DFT results

We ran r2SCAN on InAuLa₄ (space group P2₁/m, No. 11) and found that its unscreened intraband plasma energy is 2.13 eV, its minimum unscreened ħω_p over polarizations is 2.00 eV, its lowest volume plasmon energy Ep is 11.41 eV, its LSPR quality factor −ε′/ε″ (λ = 633 nm) is 0.39, its opaque-surface solar absorptance α_sol is 37 % and its daylight transmittance of a 10 nm film is 25 %.
When Zn₂Au₂Sb (space group I4/mmm, No. 139) is calculated with r2SCAN, the unscreened intraband plasma energy is 6.81 eV, the minimum unscreened ħω_p over polarizations is 4.78 eV, the lowest volume plasmon energy Ep is 12.13 eV, the LSPR quality factor −ε′/ε″ (λ = 633 nm) is 0.48, the opaque-surface solar absorptance α_sol is 28 % and the daylight transmittance of a 10 nm film is 18 %.
When ordered Hf₀.₂₅Zr₀.₇₅Al₂ (space group R3m, No. 160) is calculated with r2SCAN, the unscreened intraband plasma energy is 1.83 eV, the lowest volume plasmon energy Ep is 16.60 eV, the opaque-surface solar absorptance α_sol is 42 %, the daylight transmittance of a 10 nm film is 16 %, the hyperbolic bandwidth is 0.00 eV and the average interband ε₂ between 800 and 2500 nm is 38.
We ran r2SCAN on Sc5Pd4Sn (space group P4/mmm) and found that its unscreened intraband plasma energy is 4.72 eV, its minimum unscreened ħω_p over polarizations is 3.07 eV, its lowest volume plasmon energy Ep is 11.52 eV, its LSPR quality factor −ε′/ε″ (λ = 633 nm) is 0.40, its opaque-surface solar absorptance α_sol is 41 % and its daylight transmittance of a 10 nm film is 43 %.
We ran r2SCAN on Ag₂ScCa₂ (space group P4/mbm, No. 127) and found that its unscreened intraband plasma energy is 2.64 eV, its minimum unscreened ħω_p over polarizations is 2.26 eV, its lowest volume plasmon energy Ep is 4.34 eV, its above-plasmon transparency window width is 0.00 eV, its LSPR quality factor −ε′/ε″ (λ = 633 nm) is 0.68 and its opaque-surface solar absorptance α_sol is 33 %.
We ran r2SCAN on Heusler MnNi₂Sb (space group Fm3̄m, No. 225) and found that its unscreened intraband plasma energy is 5.25 eV, its lowest volume plasmon energy Ep is 19.08 eV, its opaque-surface solar absorptance α_sol is 48 %, its daylight transmittance of a 10 nm film is 30 % and its average interband ε₂ between 800 and 2500 nm is 13.
We ran r2SCAN on Zr6Sn2C (space group Fm-3m) and found that its unscreened intraband plasma energy is 1.59 eV, its lowest volume plasmon energy Ep is 16.84 eV, its opaque-surface solar absorptance α_sol is 47 %, its daylight transmittance of a 10 nm film is 24 % and its average interband ε₂ between 800 and 2500 nm is 44.